With DFT (r2SCAN), we obtain for Y5In2Ge (I4/mcm) an electrons outside the atoms per formula unit of 0.25. With DFT (r2SCAN), we obtain for AuMgY4 (F-43m) an electrons outside the atoms per formula unit of 0.27.